Simulation summary

Formula & Symmetry & Functional & Remark & Result \\
\hline
LaInO3 & R-3c & MACE-MPA-0 (machine-learned potential) & - & volume of the unit cell (hexagonal axes) 432.3 Å³; number of formula units Z 6; volume per atom 14.41 Å³ \\
MgOsB2 & Pnma & r2SCAN & - & unit cell volume (Z = 4) 175.4 Å³ \\
Sr2MnO3 & Immm & r2SCAN & - & unit-cell volume 176.5 Å³; number of atoms in the cell 12 \\
WMoP2As2 & Cm & PBEsol & - & cell volume (12 atoms) 187.2 Å³ \\
Cs2YbCl4 & I4/mmm & r2SCAN+rVV10 & - & conventional cell volume 485.8 Å³; number of formula units Z 2; volume per atom 34.70 Å³ \\
W2SiC & Imm2 & r2SCAN & - & unit-cell volume (8 atoms) 102.2 Å³; volume per atom 12.78 Å³ \\
Zr2TiGeO8 & I-42m & r2SCAN & - & unit cell volume (24 atoms) 249.8 Å³; volume per atom 10.41 Å³ \\
TiV2Si6 & C222 & SevenNet-l3i5 (machine-learned potential) & - & cell volume (18 atoms) 237.1 Å³ \\
Li2CdSn & F-43m & r2SCAN & - & conventional cell volume (16 atoms) 309.5 Å³ \\
KGaGe & P63/mmc & LDA & - & conventional cell volume (Z = 2) 157.9 Å³ \\
In2Al2PAs3 & Cm & HSE06 & - & unit cell volume (16 atoms) 397.1 Å³; volume per atom 24.82 Å³ \\
CdCl2 & Pnnm & PBEsol & - & unit-cell volume 144.9 Å³; number of atoms in the cell 6; volume per atom 24.15 Å³ \\
Mg3Au & P63/mmc & EAM (force field) & - & unit cell volume (8 atoms) 181.7 Å³; volume per atom 22.72 Å³ \\
PdCo2PtGe2 & Amm2 & PBEsol & - & cell volume 160.7 Å³; number of atoms in the cell 12 \\
MgSiF6 & I4/m & r2SCAN0 & - & unit cell volume 186.9 Å³; number of atoms in the cell 16; volume per atom 11.68 Å³ \\
InGaScAl3N6 & Cm & PET-OMat-S (machine-learned potential) & - & cell volume V (Z = 2) 293.7 Å³ \\
ZrTiO4 & P-4m2 & WC & - & volume of the conventional unit cell (6 atoms) 62.59 Å³ \\
SrAg4Zn & P-6m2 & HISS & - & unit-cell volume (Z = 1) 131.0 Å³ \\
Y2O2Te (yttrium oxytelluride) & P-3m1 & r2SCAN-L & - & unit cell volume 94.58 Å³; number of formula units Z 1 \\
La2RhPd & P4/mmm & PET-OMat-S (machine-learned potential) & - & volume of the conventional unit cell (Z = 1) 96.20 Å³; volume per atom 24.05 Å³ \\
AuSn2 & Fm-3m & LDA & - & unit cell volume 291.0 Å³; number of atoms in the cell 12 \\
CsHgBrICl & P21/m & PET-MAD-S 1.6 (machine-learned potential) & - & unit cell volume (Z = 2) 432.3 Å³; volume per atom 43.23 Å³ \\
beta-selenium(IV) chloride & - & r2SCAN & - & volume of the unit cell (80 atoms) 2302 Å³ \\
CuHg(SeO3)2 & P21/c & rev-vdW-DF2 & - & cell volume V 593.2 Å³; number of atoms in the cell 40; volume per atom 14.83 Å³ \\
half-Heusler MnNiSb & - & revPBE+D3 & D3 may have made this false & volume of the unit cell 197.0 Å³; number of atoms in the cell 12; volume per atom 16.42 Å³ \\
Cd2HgZnSe4 & Cm & SOGGA11 & - & volume of the unit cell 480.5 Å³; number of formula units Z 2 \\
MgTiO2(OH)2 & P21/c & r2SCAN+D3 & - & conventional cell volume (Z = 2) 129.9 Å³; volume per atom 8.120 Å³ \\
CSi3 & P-4m2 & GFN1-xTB (tight binding) & - & volume of the unit cell 64.14 Å³; number of atoms in the cell 4; volume per atom 16.03 Å³ \\
MgCd3TeSe3 & Cm & PBEsol & - & unit cell volume 467.2 Å³; number of atoms in the cell 16 \\
NiIr2O6 & P321 & r2SCAN+U & - & volume of the unit cell 272.4 Å³; number of formula units Z 3 \\
NiIn4C2 & C2/m & r2SCAN+rVV10 & - & volume of the unit cell (140 atoms) 2624 Å³ \\
CuGaS2 (copper gallium disulfide) & P-42c & r2SCAN & - & cell volume 297.1 Å³; number of formula units Z 4 \\